First-principles data

* As2MgSn2 (space group R-3m): r2SCAN+rVV10 conventional cell volume (hexagonal axes) 355.8 Å³, number of formula units Z 3